Calculated properties

Calculations on Zr6PtSe2 in P-62m with DFT (r2SCAN) yield an ε″ (interband, 0.5 eV) of 62, an ε″ (interband, 0.75 eV) of 65, an ε″ (interband, 1 eV) of 43, an ε″ (interband, 1.25 eV) of 34, an ε″ (interband, 1.5 eV) of 37 and an ε″ (interband, 2 eV) of 25.
Calculations on NbVZn4 in F-43m with DFT (r2SCAN) yield a lightness (L*) of 79, an a* value of 1, a b* value of 0.00 and a CIELAB chroma C* of 1.
Calculations on Ge3As2Se6 in R-3m with r²SCAN+SOC (remark: The undoped crystal's own electrons and holes change the coefficient by 10 μV/K or more up to 10¹⁹ per cm³ at 600 K and up to 10²⁰ at 900 K, and the second set's often at heavier doping and lower temperature too. Those values hang on the gap, and on giving electrons and holes the same relaxation time. r2SCAN usually makes a gap too narrow. HSE06 gives these bands a gap of 0.54 eV) yield a S (undoped, 300 K) of -16 μV/K, a S (undoped, 600 K) of 19 μV/K and a S (undoped, 900 K) of 23 μV/K.
With WC, we obtain for Fe6GaGe in P-6m2 a net spin moment of 1.6 Bohr magnetons per atom.